{"formula": "IrMnMoGe", "sg": "F-43m", "xc": "r2SCAN meta-GGA", "sizes of spin moments (with spin-orbit coupling, Mo) [μB]": 0.96, "sizes of spin moments (with spin-orbit coupling, Mn) [μB]": 3.20, "net spin moment (with spin-orbit coupling) [μB per formula unit]": 2.08}
{"formula": "YGdRb2Te4", "sg": "P-3m1", "xc": "r2SCAN+rVV10", "sizes of spin moments (with spin-orbit coupling, Gd) [μB]": 7.00}